First-principles data

## C4Cl3CoO4Si (R3), +1.5% uniaxial strain along [11-20]
rVV10 results
electron effective mass m*: 3.58 m₀

## ordered Al1.5In0.5Ge2O7 (R-3m)
DFT (PBEsol) results
electron effective mass m*: 0.25 m₀

## manganese chromite (Pnma)
r²SCAN+U results
electron effective mass m*: 2.60 m₀

## Rb2PbO3 (Cmc2_1)
r2SCAN meta-GGA results
electron effective mass m*: 0.51 m₀

## ordered ZnSe0.75Te0.25 (P3m1)
PBEsol+D3(BJ) results
electron effective mass m*: 0.08 m₀

## Li4Dy3ScS8 (R-3m)
r2SCAN meta-GGA results
electron effective mass m*: 0.64 m₀

## Ba2HgO3 (R-3m)
SCAN+rVV10 results
electron effective mass m*: 1.00 m₀

## Na4AuI5 (R-3m)
r2SCAN meta-GGA results
electron effective mass m*: 0.74 m₀

## Sn3S2Se4 (P3m1)
PBEsol+D3(BJ) results
electron effective mass m*: 0.34 m₀

## Ag2ZnSnS2Se2 (Fmm2)
HSE12 results
electron effective mass m*: 0.15 m₀

## GaScInN3 (Imm2)
DFT-LDA results
electron effective mass m*: 0.16 m₀

## CuC12N4H8Br2 (P-1)
r²SCAN+rVV10 results
electron effective mass m*: 18.00 m₀

## Sr2Ti6O11N2 (Cm)
r2SCAN meta-GGA results
electron effective mass m*: 2.30 m₀

## KBiSTe (Cm)
r2SCAN meta-GGA results
electron effective mass m*: 0.39 m₀

## magnesium thiogallate (R-3m)
r²SCAN+rVV10 results
electron effective mass m*: 0.24 m₀

## Tl2PuCl6 (P-3m1)
r2SCAN meta-GGA results
remark: doubtful
electron effective mass m*: 8.63 m₀

## CaIn2SiO6 (Cc), biaxially strained by -3.6% in the (001) plane
r2SCAN meta-GGA results
electron effective mass m*: 0.36 m₀

## C2O3F6 (P-1)
r²SCAN+rVV10 results
electron effective mass m*: 8.00 m₀

## CFN (Imm2), at 1 GPa
mTASK results
electron effective mass m*: 0.94 m₀

## MgZnSeTe (Cc)
HSE06 hybrid DFT results
electron effective mass m*: 0.16 m₀

## RbCaCO3F (P-6m2)
r2SCAN meta-GGA results
electron effective mass m*: 0.57 m₀

## RbTi4O8 (Cm)
r²SCAN+U results
electron effective mass m*: 4.00 m₀

## Cs3TeO4Cl (P-43m)
MVS results
electron effective mass m*: 0.70 m₀

## Tl2HgCl2F2 (I4/mmm)
r²SCAN+rVV10 results
electron effective mass m*: 0.43 m₀